DFT results

With r2SCAN+rVV10, we obtain for the (100) facet of AgZnPSe4 (I-4) a γ_surf of 0.4 J/m^2. Calculations on the (110) surface of Rh4Co (I4/m) (4.2 Å film) with GGA-PBEsol yield a γ_surf of 3.0 J/m^2. With r²SCAN, we obtain for the (101) facet of PuRuB2 (Pnma) (top layer Ru, then 2 Pu) a γ_surf of 1.9 J/m^2. Calculations on the (11-22) surface of LuCo3Be2 (P6/mmm) with r²SCAN yield a γ_surf of 2.4 J/m^2. With r²SCAN, we obtain for the (10-11) facet of KZn4Sb3O12 (R3) a γ_surf of 1.1 J/m^2. Calculations on the (001) facet of TaNbO5 (Cc) with r2SCAN+rVV10 yield a γ_surf of 1.3 J/m^2. With GGA-PBEsol, we obtain for the (100) facet of Ag2Cu3 (P4/mmm) (6.9 Å slab) a γ_surf of 1.5 J/m^2. Calculations on the (110) facet of Y2ScAlN (P4/mmm) with r²SCAN yield a γ_surf of 1.6 J/m^2. With r2SCAN+U, we obtain for the (110) facet of CaNi3O4 (Pm-3n) (top layer half a plane of CaO2, then Ni) a γ_surf of 2.5 J/m^2. Calculations on the (101) facet of TiNi4As2 (P42/mnm) with r²SCAN yield a γ_surf of 1.4 J/m^2. Calculations on the (301) surface of RbBaCuSnSe4 (I-4) with r²SCAN (remark: may be polar) yield a γ_surf of 0.3 J/m^2. Calculations on the (11-20) facet of SrPtAs (P-6m2) (10.6 Å slab) with MACE-MPA-0 (machine-learned potential) yield a γ_surf of 0.9 J/m^2. Calculations on the (013) facet of MgNiIr (Imma) with r2SCAN+rVV10 yield a γ_surf of 2.2 J/m^2. Calculations on the (100) facet of Hf7ZrO16 (P-1) (top layer 2 O, then 2 O and HfZrO2) with r²SCAN yield a γ_surf of 1.7 J/m^2. Calculations on the (100) facet of Li4BaPd2 (P42/mnm) with r²SCAN yield a γ_surf of 0.6 J/m^2. Calculations on the (110) surface of PtGa (P213) (ending in Ga over PtGa) with r²SCAN yield a γ_surf of 1.3 J/m^2. Calculations on the (010) surface of KMgAsO4 (Pna21) with r²SCAN yield a γ_surf of 0.6 J/m^2. Calculations on the (10-11) facet of antimony dioxide (P-6m2) with r²SCAN (remark: perhaps lowered by a distortion) yield a γ_surf of 0.4 J/m^2. With r2SCAN+U, we obtain for the (01-15) facet of PbNiF6 (R-3) a γ_surf of 0.6 J/m^2. With r²SCAN, we obtain for the (210) facet of Cr2SbO6 (P42/mnm) a γ_surf of 1.4 J/m^2. Calculations on the (10-10) surface of FeCoNi2 (P-3m1) (4.3 Å film) with HISS (remark: doubtful: it includes the strain energy of another functional's geometry) yield a γ_surf of 1.3 J/m^2. With EAM (force field), we obtain for the (010) facet of TaW3 (Immm) (6.7 Å slab) a γ_surf of 2.4 J/m^2. Calculations on the (100) facet of CoNi3Si8 (Pm-3m) (ISPIN = 1) with r²SCAN yield a γ_surf of 1.9 J/m^2. With r²SCAN, we obtain for the (10-11) surface of Mg2Ni3Si (R-3m) (ending in half a plane of Ni over Mg) a γ_surf of 1.9 J/m^2.